## Ni(BF₄)F in C2/c, no. 15
r2SCAN+U+rVV10 results
cell volume: 326.2 Å³
number of formula units Z: 4
volume per atom: 11.65 Å³

## Sr₄SiGeO₈ in F222, no. 22
DFT (r2SCAN) results
conventional cell volume (56 atoms): 872.2 Å³

## cubic antiperovskite Sr₃SnO
SCAN results
volume of the conventional unit cell (Z = 1): 136.1 Å³

## Rb in Im-3m
DFT (r2SCAN) results
volume of the conventional unit cell: 186.6 Å³
number of atoms in the cell: 2
volume per atom: 93.30 Å³

## Ti₃Mo in Fm-3m, no. 225
EAM (force field) results
conventional cell volume (16 atoms): 274.8 Å³

## KPuF4 in P4/mmm
DFT (r2SCAN) results
cell volume (6 atoms): 99.12 Å³

## ZnBeB2O5 in P21/c
DFT (r2SCAN) results
unit cell volume: 356.0 Å³
number of formula units Z: 4

## PNO₅ in P2₁, no. 4
r2SCAN+rVV10 results
unit cell volume (Z = 8): 695.5 Å³

## Zn3MnO4 in P3m1
r2SCAN+U results
unit cell volume: 97.36 Å³
number of atoms in the cell: 8

## NH₄FeF₄ in I-4c2, no. 120
r2SCAN+rVV10 results
unit-cell volume: 355.6 Å³
number of atoms in the cell: 40
volume per atom: 8.890 Å³

## WRh₂ in I4/mmm, no. 139
DFT (r2SCAN) results
conventional cell volume (Z = 2): 86.66 Å³
volume per atom: 14.44 Å³

## Pt₄Al in I4/m, no. 87
DFT (r2SCAN) results
unit cell volume: 150.3 Å³
number of atoms in the cell: 10

## Pb₅Si₃ in P-43m, no. 215
optB86b-vdW results
unit cell volume (8 atoms): 268.3 Å³

## Ag₂HfCl₆ in P-31c, no. 163
r2SCAN+rVV10 results
volume of the unit cell (Z = 2): 437.9 Å³
volume per atom: 24.33 Å³

## arsenopyrite-type RuSbTe in P21/c
DFT (r2SCAN) results
cell volume V (12 atoms): 269.4 Å³

## KBiCrOsO₆ in R3, no. 146
r2SCAN+U results
cell volume (hexagonal axes, Z = 3): 361.5 Å³

## W₃Mo₅ in Im-3m, no. 229
DFT-PBEsol results
unit-cell volume: 247.8 Å³
number of atoms in the cell: 16

## Ti₂ON in P4/mmm, no. 123
DFT (r2SCAN) results
unit cell volume (Z = 1): 38.20 Å³

## Cu4Al2InBS8 in C2
hybrid DFT (HSE06) results
volume of the conventional unit cell: 580.8 Å³
number of formula units Z: 2

## Co10CuNi in Cm
DFT-PBEsol results
unit cell volume (24 atoms): 249.6 Å³

## Au₃Ag₄ in Immm, no. 71
MACE-MPA-0 (machine-learned potential) results
unit cell volume: 251.7 Å³
number of formula units Z: 2

## Ca₃Au₄ in Immm, no. 71
DFT-PBE results
unit cell volume (Z = 2): 351.0 Å³

## RbK4AuP2 in R-3m
SCAN+rVV10 results
unit cell volume (hexagonal axes, Z = 3): 715.1 Å³

## SrSnO2 in P21/c
SevenNet-l3i5+D3(BJ) (machine-learned potential) results
unit cell volume: 274.1 Å³
number of atoms in the cell: 16

## LiInTe2 in P3m1
LAK results
conventional cell volume (4 atoms): 139.5 Å³
volume per atom: 34.88 Å³

## LiI in Fm-3m, no. 225
r2SCAN+rVV10 results
volume of the conventional unit cell: 212.9 Å³
number of formula units Z: 4

## LuAgS₂ in R-3m, no. 166
DFT (r2SCAN) results
volume of the unit cell (hexagonal axes, 12 atoms): 248.3 Å³

## Ag3HfBr7 in Cm
SevenNet-l3i5 (machine-learned potential) results
volume of the conventional unit cell: 808.1 Å³
number of formula units Z: 2
volume per atom: 36.73 Å³

## Ru₁₅GeB₂₄ in P3m1, no. 156
DFT (r2SCAN) results
volume of the unit cell: 376.4 Å³
number of formula units Z: 1

## In₂AsSb in P-4m2, no. 115
DFT-PBEsol results
unit cell volume: 125.5 Å³
number of formula units Z: 1

## AgPbSn in Fmmm, no. 69
DFT-PBEsol results
volume of the conventional unit cell (24 atoms): 576.2 Å³

## SrMnSbO₆ in P312, no. 149
r2SCAN+U results
unit-cell volume: 123.1 Å³
number of formula units Z: 1